1. Sc4C2F (space group R-3m): r2SCAN meta-GGA Sc 3d PDOS at E$_F$ (states/eV/Sc atom) 0.78, C 2p PDOS at E$_F$ (states/eV/C atom) 0.044, F 2p PDOS at E$_F$ (states/eV/F atom) 0.021
2. orthorhombic Pd$_3$Y$_2$P (space group Fmmm): r2SCAN meta-GGA Y 4d PDOS at E$_F$ (states/eV/Y atom) 0.30, Pd 4d PDOS at E$_F$ (states/eV/Pd atom) 0.16, P 3p PDOS at E$_F$ (states/eV/P atom) 0.23
3. MoRhPdPt (space group P4mm): r2SCAN meta-GGA Mo 4d PDOS at E$_F$ (states/eV/Mo atom) 0.84, Rh 4d PDOS at E$_F$ (states/eV/Rh atom) 0.77, Pd 4d PDOS at E$_F$ (states/eV/Pd atom) 0.59, Pt 5d PDOS at E$_F$ (states/eV/Pt atom) 0.48
4. CaCu4Si2 (space group Cmmm): r2SCAN meta-GGA Ca 3d PDOS at E$_F$ (states/eV/Ca atom) 0.34, Cu 3d PDOS at E$_F$ (states/eV/Cu atom) 0.10, Si 3p PDOS at E$_F$ (states/eV/Si atom) 0.38
5. tetragonal Co$_5$Ta$_3$B$_2$ (space group P4/mbm): r2SCAN meta-GGA Ta 5d PDOS at E$_F$ (states/eV/Ta atom) 0.35, Co 3d PDOS at E$_F$ (states/eV/Co atom) 0.21, B 2p PDOS at E$_F$ (states/eV/B atom) 0.13
6. orthorhombic NiTa$_2$P (space group Amm2): r2SCAN meta-GGA Ta 5d PDOS at E$_F$ (states/eV/Ta atom) 0.51, Ni 3d PDOS at E$_F$ (states/eV/Ni atom) 0.37, P 3p PDOS at E$_F$ (states/eV/P atom) 0.058
7. tetragonal Sn$_3$CuPd$_4$Sr$_2$ (space group P$\bar{4}$m2): r2SCAN meta-GGA Sr 4d PDOS at E$_F$ (states/eV/Sr atom) 0.42, Pd 4d PDOS at E$_F$ (states/eV/Pd atom) 0.26, Cu 3d PDOS at E$_F$ (states/eV/Cu atom) 0.12, Sn 5s PDOS at E$_F$ (states/eV/Sn atom) 0.046, Sn 5p PDOS at E$_F$ (states/eV/Sn atom) 0.67
8. tetragonal ordered Ni$_3$Sb$_{0.5}$As$_{0.5}$ (space group P4/mmm): r2SCAN meta-GGA Ni 3d PDOS at E$_F$ (states/eV/Ni atom) 0.95, Sb 5s PDOS at E$_F$ (states/eV/Sb atom) 0.042, Sb 5p PDOS at E$_F$ (states/eV/Sb atom) 0.45, As 4s PDOS at E$_F$ (states/eV/As atom) 0.045, As 4p PDOS at E$_F$ (states/eV/As atom) 0.55